Calculated properties

## Zn3GaPAs2 in P-6m2, hexagonal
PET-OMAD-S (machine-learned potential) results
cell volume V: 136.4 Å³
number of formula units Z: 1

## chalcopyrite magnesium silicon arsenide
HSE06 results
cell volume V (Z = 4): 374.4 Å³
volume per atom: 23.40 Å³

## Ca3HfO5 in C2/m, monoclinic
r2SCAN results
conventional cell volume: 524.9 Å³
number of formula units Z: 4

## Sn3Ge2 in P4/mbm
PBE results
unit cell volume: 244.8 Å³
number of formula units Z: 2